Computed values

[GGA-PBEsol] LuWO4 in Cmmm, no. 65: conventional cell volume = 149.2 Å³, number of formula units Z = 2
[GGA-PBEsol] WTaSi in Ima2, no. 46: conventional cell volume (Z = 4) = 180.6 Å³, volume per atom = 15.05 Å³
[r2SCAN+D3(BJ)] Al4TeSeS2 in P1, no. 1: conventional cell volume = 402.5 Å³, number of formula units Z = 2
[r2SCAN+rVV10] mercury sulfide in Pmmn, no. 59: conventional cell volume = 301.8 Å³, number of formula units Z = 6
[r²SCAN] Cs5AgCl4 in I4/mmm: conventional cell volume (Z = 2) = 897.1 Å³
[r2SCAN+U] YCrNbO6 in Pc, no. 7: conventional cell volume = 830.9 Å³, number of formula units Z = 8
[GGA-PBE] In5P2As2Sb in Imm2, no. 44: conventional cell volume = 590.7 Å³, number of formula units Z = 2
[SevenNet-0+D3(BJ) (machine-learned potential)] ZrTi3S7O in Cm, no. 8: conventional cell volume (24 atoms) = 468.4 Å³, volume per atom = 19.52 Å³